First-principles data

Formula & Symmetry & System & Functional & Surface energy σ [J m⁻²] \\
\hline
Fe8Al2Ge & C2/m & (010) surface & r2SCAN meta-GGA & 2.05 \\